crystal  space group  functional  result
O₆RuSr₂Zn  I4/m, #87  HSE  unit cell volume 243.8 Å³; number of atoms in the cell 20
Os₃PdPtRu₅  Pm, #6  HSE06+D3  unit cell volume (20 atoms) 266.4 Å³
Cl₂SSr₂  P3̄m1, #164  HSE06+D3(BJ)  unit cell volume (Z = 1) 137.3 Å³
NbRuCo2  P4/mmm  r²SCAN  cell volume V (Z = 1) 50.71 Å³
C₁₃H₁₀N₄O₅  C2, #5  rVV10  cell volume (64 atoms) 614.6 Å³
WMoS4  Pmma  r2SCAN+D4  conventional cell volume 218.4 Å³; number of atoms in the cell 12
SbBSeS3  P212121  r2SCAN+rVV10  unit cell volume 576.5 Å³; number of atoms in the cell 24; volume per atom 24.02 Å³
Cs₂MnS₂  Ibam, #72  r2SCAN+rVV10  unit-cell volume (20 atoms) 638.2 Å³
N₃Sc₂Ti  Immm, #71  HSE  unit cell volume (12 atoms) 126.0 Å³
rock-salt stannous sulfide  -  r²SCAN  unit cell volume (Z = 4) 195.1 Å³
AuNiO₂  P6₃/mmc, #194  HSE  unit-cell volume (Z = 2) 92.37 Å³
In₂KPt₂  I4/mmm, #139  r2SCAN+rVV10  volume of the unit cell (Z = 2) 231.7 Å³; volume per atom 23.17 Å³